Sn2IrO6 (P42/mnm)
functional: r2SCAN
remark: the magnetic order is undecided
largest atom-resolved magnetic moment: 0.48 μB
saturation magnetisation μ_0M_s: 0.00 T
E(lowest non-FM order) − E(FM): -1 meV per magnetic atom